First-principles data

Q: What does r2SCAN+rVV10 give for Bi$_2$IrVTe$_6$ in #2?
A: The cell volume (70 atoms) is 2126 Å³ and the volume per atom is 30.37 Å³.

Q: What does DFT (PBEsol) give for Sc$_3$GaN$_4$ in #11?
A: The unit cell volume is 172.5 Å³ and the number of formula units Z is 2.

Q: What does DFT (PBEsol) give for Ag$_2$ZnSiS$_2$Te$_2$ in #6?
A: The unit cell volume (Z = 2) is 385.6 Å³.

Q: What does DFT (r2SCAN) give for PtCuAl$_4$ in #97?
A: The unit cell volume is 183.0 Å³ and the number of formula units Z is 2.

Q: What does DFT (r2SCAN) give for BaCaBiSbO$_6$ in #146?
A: The volume of the conventional unit cell (hexagonal axes, 30 atoms) is 448.7 Å³.

Task: estimate the r2SCAN+rVV10 result for HfBr$_2$F$_2$ in #123.
Answer: volume of the unit cell (5 atoms) 148.9 Å³

Q: What does optB88-vdW give for Ga$_2$BiI in #187?
A: The cell volume V is 280.3 Å³ and the number of atoms in the cell is 8.

Q: What does DFT (r2SCAN) give for ScZrOs$_2$ in #225?
A: The unit cell volume (16 atoms) is 270.9 Å³.